First-principles data

RuV3S6 (space group P6322) by DFT-r2SCAN => partial DOS of Ru 4d states at E_F per eV and Ru atom 0.54, partial DOS of V 3d states at E_F per eV and V atom 0.38, partial DOS of S 3p states at E_F per eV and S atom 0.086
Ni3Pt4 (space group R3) by DFT-r2SCAN => partial DOS of Ni 3d states at E_F per eV and Ni atom 1.12, partial DOS of Pt 5d states at E_F per eV and Pt atom 0.73
Ti2InS (space group R3m) by DFT-r2SCAN => partial DOS of Ti 3d states at E_F per eV and Ti atom 1.44, partial DOS of In 5s states at E_F per eV and In atom 0.010, partial DOS of In 5p states at E_F per eV and In atom 0.18, partial DOS of S 3p states at E_F per eV and S atom 0.028
HfZr2Rh2PdAl3 (space group Amm2) by DFT-r2SCAN => partial DOS of Hf 5d states at E_F per eV and Hf atom 0.51, partial DOS of Zr 4d states at E_F per eV and Zr atom 0.60, partial DOS of Rh 4d states at E_F per eV and Rh atom 0.38, partial DOS of Pd 4d states at E_F per eV and Pd atom 0.15, partial DOS of Al 3p states at E_F per eV and Al atom 0.39
Nb6NiCu (space group I4/mmm) by DFT-r2SCAN => partial DOS of Nb 4d states at E_F per eV and Nb atom 0.98, partial DOS of Ni 3d states at E_F per eV and Ni atom 0.89, partial DOS of Cu 3d states at E_F per eV and Cu atom 0.21
Ta3V8W (space group P3m1) by DFT-r2SCAN => partial DOS of Ta 5d states at E_F per eV and Ta atom 0.20, partial DOS of V 3d states at E_F per eV and V atom 0.57, partial DOS of W 5d states at E_F per eV and W atom 0.20
YCuAl3 (space group Pnma) by DFT-r2SCAN => partial DOS of Y 4d states at E_F per eV and Y atom 0.61, partial DOS of Cu 3d states at E_F per eV and Cu atom 0.059, partial DOS of Al 3p states at E_F per eV and Al atom 0.16
Y2Ag4Al3 (space group Fmmm) by DFT-r2SCAN => partial DOS of Y 4d states at E_F per eV and Y atom 0.62, partial DOS of Ag 4d states at E_F per eV and Ag atom 0.047, partial DOS of Al 3p states at E_F per eV and Al atom 0.27
LaAsS (space group I4/mmm) by DFT-r2SCAN => partial DOS of La 5d states at E_F per eV and La atom 0.016, partial DOS of La 4f states at E_F per eV and La atom 0.011, partial DOS of As 4s states at E_F per eV and As atom 0.020, partial DOS of As 4p states at E_F per eV and As atom 0.20, partial DOS of S 3p states at E_F per eV and S atom 0.009
MgAuGe (space group F-43m) by DFT-r2SCAN => partial DOS of Au 5d states at E_F per eV and Au atom 0.093, partial DOS of Ge 4s states at E_F per eV and Ge atom 0.039, partial DOS of Ge 4p states at E_F per eV and Ge atom 0.69
Li4MnTi3S8 (space group R-3m) by DFT-r2SCAN => partial DOS of Mn 3d states at E_F per eV and Mn atom 0.021, partial DOS of Ti 3d states at E_F per eV and Ti atom 0.89, partial DOS of S 3p states at E_F per eV and S atom 0.074
LaCoIrGe2 (space group I-4m2) by DFT-r2SCAN => partial DOS of La 5d states at E_F per eV and La atom 0.65, partial DOS of La 4f states at E_F per eV and La atom 0.081, partial DOS of Co 3d states at E_F per eV and Co atom 0.71, partial DOS of Ir 5d states at E_F per eV and Ir atom 0.47, partial DOS of Ge 4s states at E_F per eV and Ge atom 0.031, partial DOS of Ge 4p states at E_F per eV and Ge atom 0.26
CuP2 (space group C2/c) by DFT-r2SCAN => partial DOS of Cu 3d states at E_F per eV and Cu atom 0.21, partial DOS of P 3p states at E_F per eV and P atom 0.32
Y2Zn3 (space group Fdd2) by DFT-r2SCAN => partial DOS of Y 4d states at E_F per eV and Y atom 1.46, partial DOS of Zn 3d states at E_F per eV and Zn atom 0.014
Heusler Au2MnAl by DFT-r2SCAN => partial DOS of Au 5d states at E_F per eV and Au atom 0.085, partial DOS of Mn 3d states at E_F per eV and Mn atom 0.46, partial DOS of Al 3p states at E_F per eV and Al atom 0.40
Sr8CuAu2 (space group C2/m) by DFT-r2SCAN => partial DOS of Sr 4d states at E_F per eV and Sr atom 0.80, partial DOS of Cu 3d states at E_F per eV and Cu atom 0.029, partial DOS of Au 5d states at E_F per eV and Au atom 0.035
ScMg2Pt3 (space group P4/mmm) by DFT-r2SCAN => partial DOS of Sc 3d states at E_F per eV and Sc atom 0.37, partial DOS of Pt 5d states at E_F per eV and Pt atom 0.13
Ba3BiSn2O9 (space group P-3m1) by DFT-r2SCAN => partial DOS of Ba 5d states at E_F per eV and Ba atom 0.001, partial DOS of Bi 6s states at E_F per eV and Bi atom 0.32, partial DOS of Bi 6p states at E_F per eV and Bi atom 0.007, partial DOS of Sn 5s states at E_F per eV and Sn atom 0.027, partial DOS of Sn 5p states at E_F per eV and Sn atom 0.027, partial DOS of O 2p states at E_F per eV and O atom 0.080
In2Rh3O8 (space group C2/m) by DFT-r2SCAN => partial DOS of In 5s states at E_F per eV and In atom 0.020, partial DOS of In 5p states at E_F per eV and In atom 0.026, partial DOS of Rh 4d states at E_F per eV and Rh atom 0.91, partial DOS of O 2p states at E_F per eV and O atom 0.20
LaYAuGa (space group F-43m) by DFT-r2SCAN => partial DOS of La 5d states at E_F per eV and La atom 0.60, partial DOS of La 4f states at E_F per eV and La atom 0.094, partial DOS of Y 4d states at E_F per eV and Y atom 0.69, partial DOS of Au 5d states at E_F per eV and Au atom 0.082, partial DOS of Ga 4s states at E_F per eV and Ga atom 0.023, partial DOS of Ga 4p states at E_F per eV and Ga atom 0.29
URhGe2 (space group Immm) by DFT-r2SCAN => partial DOS of U 6d states at E_F per eV and U atom 0.37, partial DOS of U 5f states at E_F per eV and U atom 1.37, partial DOS of Rh 4d states at E_F per eV and Rh atom 0.35, partial DOS of Ge 4s states at E_F per eV and Ge atom 0.024, partial DOS of Ge 4p states at E_F per eV and Ge atom 0.20
Y4In2CN (space group P-3m1) by DFT-r2SCAN => partial DOS of Y 4d states at E_F per eV and Y atom 0.56, partial DOS of In 5s states at E_F per eV and In atom 0.050, partial DOS of In 5p states at E_F per eV and In atom 0.43, partial DOS of C 2p states at E_F per eV and C atom 0.040, partial DOS of N 2p states at E_F per eV and N atom 0.038
La4PdIn (space group C2/c) by DFT-r2SCAN => partial DOS of La 5d states at E_F per eV and La atom 0.90, partial DOS of La 4f states at E_F per eV and La atom 0.092, partial DOS of Pd 4d states at E_F per eV and Pd atom 0.17, partial DOS of In 5s states at E_F per eV and In atom 0.029, partial DOS of In 5p states at E_F per eV and In atom 0.47
MnSi2 (space group P4/mmm) by DFT-r2SCAN => partial DOS of Mn 3d states at E_F per eV and Mn atom 0.82, partial DOS of Si 3p states at E_F per eV and Si atom 0.090